Q: What does r2SCAN+rVV10 give for a lithium(100) (Im-3m)/V3Sn(100) (Pm-3n) stack?
A: The shortest distance across the interface is 2.58 Å.

Q: What does r2SCAN with HSE06 band edges give for Si incorporated on the B sublattice in B2 Cs1 O6 Ta1 (space group Pmn21) (in the growth that favours it most)?
A: The formation energy with the Fermi level at midgap is 1.53 eV.

Q: What does r2SCAN give for Sr2Ni4GeSb3 (space group P-4m2)?
A: The volume per atom is 19.7 Å3/atom.

Q: What does r2SCAN give for Li5ReO6 (space group C2/m) (at 300 K)?
A: The lattice thermal conductivity (κ_l) along [100] is 3.8 W/(m K), the lattice thermal conductivity along [010] is 3.6 W/(m K) and the phonon thermal conductivity parallel to c is 3.2 W/(m K).

Q: What does r2SCAN give for Sc4CoAs (space group P4/mcc)?
A: The volume per atom is 20.1 Å3/atom.

Task: estimate the r2SCAN result for Ni2 S3 Tl1 (space group P-3m1).
Answer: ΔE_f -0.49 eV atom⁻¹

Q: What does r2SCAN+U+rVV10 give for Cl7 Mo3 Se1 (space group Cm)?
A: The E_hull is 165 meV per atom and the ρ is 4.02 g cm⁻³.

Q: What does r2SCAN+rVV10 shifted to the HSE06 gap give for Cl2 Cs5 O4 Ta1 (space group Amm2)?
A: The n_∞ is 1.68, the electronic contribution to the dielectric constant is 2.84, the refractive index at 589 nm is 1.71, the double refraction at long wavelengths is 0.006, the optical anisotropy Δn (589 nm) is 0.006 and the Abbe number is 46.

Task: estimate the r2SCAN+rVV10 with HSE06 band edges result for P4/nmm ThOS(001) on F-43m InP(100), fit 2.
Answer: valence band lineup (film measured from the substrate) -1.30 eV and conduction band lineup (film measured from the substrate) -0.837 eV

Task: estimate the r2SCAN result for Rh7 Sn1 (space group Fm-3m).
Answer: ΔE_f -0.14 eV atom⁻¹

Q: What does r2SCAN+rVV10 give for C12H14N2O2S4 (space group P21/c)?
A: The oxygen electric field gradient (V_zz) is -14.4 ×10²¹ V/m², the η of the EFG at O is 0.09, the O NQCC (absolute value) is 8.89 MHz, the highest NQR transition frequency for O is 2.66 MHz, the nitrogen electric field gradient (V_zz) is -6.21 ×10²¹ V/m² and the η of the EFG at N is 0.15.

Q: What does r2SCAN give for Cu9 Ni4 Sc11 (space group Cmmm)?
A: The worst-axis ρ_0λ is 20.8 ×10⁻¹⁶ Ω m².

Q: What does r2SCAN give for Au4 Ba1 In1 Zn1 (space group I-4m2)?
A: The density of states N(E) averaged over approximately E_F ± 0.2 eV is 0.344 states/eV per atom.

Q: What does r2SCAN give for Cl6 Ga1 Sb1 (space group R-3)?
A: The VRH shear modulus G is 19.55 GPa, the Young's modulus E in the Hill approximation is 48.22 GPa, the elastic stiffness constant C11 is 51.29 GPa, the elastic stiffness constant C12 is 9.60 GPa and the elastic stiffness constant C13 is 23.22 GPa.

Q: What does r2SCAN give for Mn2 N6 Y3 (space group I4/mmm)?
A: The average interband dielectric loss factor ε″ over the 800–2500 nm band is 6.3.

Task: estimate the LDA result for C8H7Cl4N2O2 (space group P21/m) (at 3 GPa).
Answer: density of states N(E) averaged over approximately E_F ± 0.4 eV 0.035 states/eV per atom

Q: What does PET-OMat-S (machine-learned potential) give for Y2Ir2Co (space group Immm)?
A: The volume per atom is 19.5 Å3/atom.

Task: estimate the r2SCAN result for O9 Ru3 Sr1 (space group P21/m) (at 300 K).
Answer: median free path of the heat carriers 34 nm, median group velocity v_g of the heat carriers 3.2 km s⁻¹ and thermal-conductivity-weighted median phonon lifetime 9.6 ps

Q: What does r2SCAN give for Pd2 Pt8 Ta1 (space group C2/m)?
A: The plasma frequency ω_p is 3.17 eV, the Fermi-surface rms average of v_F is 2.34 ×10⁵ m/s, the ρλ is 13.7 ×10⁻¹⁶ Ω m², the lowest Drude plasma frequency is 2.93 eV, the largest principal plasma frequency is 3.34 eV and the resistivity × MFP along the best axis is 12.2 ×10⁻¹⁶ Ω m².

Q: What does PBEsol give for the Hg1 Na2 Se4 Sn1(1 0 0) surface (space group I-4) (16.8 Å film)?
A: The valence band maximum below the vacuum level is 5.60 eV.

Q: What does r2SCAN give for Hf1 Pt1 Si1 (space group Imm2)?
A: The ρ is 13.51 g cm⁻³, the mean nearest-neighbour (NN) spacing is 2.552 Å, the a-axis lattice constant is 4.069 Å, the unit-cell edge length b is 6.734 Å, the lattice parameter c is 7.208 Å and the shortest interatomic distance involving Pt is 2.391 Å.

Q: What does r2SCAN give for Eu3 Ga2 P4 (space group C2/c)?
A: The magnetic moment per atom is 2.33 μB/atom.

Q: What does PBEsol give for CrCo2 (space group Immm)?
A: The lowest zone-center optical phonon frequency (negative if imaginary) is 180.9 1/cm.

Q: What does r2SCAN give for Co3 Ti2 V1 (space group P-3m1)?
A: The second-order elastic constant C11 is 289 GPa, the second-order elastic constant C12 is 126 GPa, the second-order elastic constant C13 is 107 GPa, the second-order elastic constant C33 is 301 GPa, the second-order elastic constant C44 is 82.3 GPa and the second-order elastic constant C14 is 9.7 GPa.